Computed values

When Cu2PbPAs (P4mm) is calculated with PET-OMAD-S (machine-learned potential), the volume of the unit cell (5 atoms) is 101.3 Å³ and the volume per atom is 20.27 Å³. When 1T-titanium disulfide is calculated with LDA, the volume of the unit cell (Z = 1) is 51.67 Å³.